Sr2Mn2FeCuP4 (Pccm) was studied in r2SCAN, where its density equals 4.65 g/cm³, its energy above competing phases equals -3 meV/atom, its cohesive energy equals 4.09 eV/atom and its states at Fermi level equals 0.02 per eV per atom.

Within r2SCAN+rVV10, Na3Sb2Br9 (C2) is found to have a density of 3.87 g/cm³ and a cohesive energy of 2.68 eV/atom.

Within r2SCAN, Li3VO4 (I-42m) is found to have a density of 2.69 g/cm³, an energy above competing phases of 17 meV/atom and a cohesive energy of 5.13 eV/atom.

UMnSiN (P4/nmm) was studied in r2SCAN+rVV10, where its density equals 9.00 g/cm³, its cohesive energy equals 5.67 eV/atom and its states at Fermi level equals 0.596 per eV per atom.

Within r2SCAN+D4, LiAlAsCl7 (P63mc) is found to have a density of 1.87 g/cm³.

HoTe3 (Cmcm) was studied in vdW-DF3-opt2, where its density equals 7.73 g/cm³, its energy above competing phases equals -20 meV/atom and its states at Fermi level equals 0.24 per eV per atom.

Within r2SCAN+U+rVV10, Na3Mn2AuO6 (P-1) is found to have a density of 5.71 g/cm³.

CuScTe2 (P3m1) was studied in r2SCAN, where its density equals 5.82 g/cm³, its energy above competing phases equals 27 meV/atom and its cohesive energy equals 4.01 eV/atom.

ordered AuI1.5Br0.5 (P-1) was studied in optB86b-vdW, where its density equals 7.21 g/cm³ and its energy above competing phases equals 33 meV/atom.

Fe2Ni3Be (P4/mmm) was studied in r2SCAN, where its density equals 7.95 g/cm³, its cohesive energy equals 4.72 eV/atom and its states at Fermi level equals 0.447 per eV per atom.

Ba2Bi (I4/mmm) was studied in r2SCAN+rVV10, where its density equals 6.04 g/cm³, its energy above competing phases equals 20 meV/atom, its cohesive energy equals 3.34 eV/atom and its states at Fermi level equals 0.41 per eV per atom.

Mn3BiSb (P-6m2) was studied in r2SCAN, where its density equals 7.78 g/cm³, its energy above competing phases equals 116 meV/atom, its cohesive energy equals 2.91 eV/atom and its states at Fermi level equals 0.37 per eV per atom.

Within r2SCAN, YB3O6 (P-6c2) is found to have a density of 2.31 g/cm³, an energy above competing phases of 97 meV/atom and a cohesive energy of 6.84 eV/atom.

Within r2SCAN+rVV10, RuSn2 (I4/mcm) is found to have a density of 9.68 g/cm³, an energy above competing phases of 61 meV/atom, a cohesive energy of 4.68 eV/atom and a states at Fermi level of 0.56 per eV per atom.

(NH2S2Cl)2(S2Cl2)(Cl2)2 (C2) was studied in r2SCAN+rVV10, where its density equals 1.93 g/cm³, its energy above competing phases equals 197 meV/atom and its cohesive energy equals 2.59 eV/atom.

Within r2SCAN, inverse spinel NiCo2O4 (Imma) is found to have a density of 6.19 g/cm³, an energy above competing phases of 15 meV/atom and a cohesive energy of 4.92 eV/atom. In experiments on NiCo2O4 (spinel, Fd-3m), the density is 6.015 g/cm³ (X-ray density).

Within r2SCAN+rVV10, Na4ZrTe4 (Pnma) is found to have a density of 3.93 g/cm³, an energy above competing phases of 71 meV/atom and a cohesive energy of 3.33 eV/atom.

Zr2CS (R-3m) was studied in r2SCAN, where its density equals 6.01 g/cm³, its energy above competing phases equals 70 meV/atom, its cohesive energy equals 6.97 eV/atom and its states at Fermi level equals 0.32 per eV per atom. In experiments on Zr2CS (P63/mmc), the density is 6.2 g/cm³ (theoretical density from lattice parameters).

Within r2SCAN+rVV10, Li2AuBi (Cmcm) is found to have a density of 8.42 g/cm³, an energy above competing phases of 29 meV/atom, a cohesive energy of 2.83 eV/atom and a states at Fermi level of 0.05 per eV per atom.

Within r2SCAN+rVV10, VO(OH)2 (Ima2) is found to have a density of 3.37 g/cm³, an energy above competing phases of 7 meV/atom and a cohesive energy of 4.89 eV/atom. In the lab, VO(OH)2 (duttonite, C2/c) shows a density of 3.24 g/cm³.

Within r2SCAN+U, Cs3FeF5 (C2/c) is found to have a density of 4.42 g/cm³ and an energy above competing phases of 117 meV/atom.

Within r2SCAN, Co2Be (I4/mcm) is found to have a density of 7.43 g/cm³, a cohesive energy of 4.49 eV/atom and a states at Fermi level of 0.72 per eV per atom.

CsIr2P2 (I4/mmm) was studied in PBE, where its density equals 8.40 g/cm³, its cohesive energy equals 5.13 eV/atom and its states at Fermi level equals 0.24 per eV per atom.

Within r2SCAN, ZrAuCd (P-62m) (no spin) is found to have a density of 11.07 g/cm³, a cohesive energy of 3.81 eV/atom and a states at Fermi level of 0.68 per eV per atom.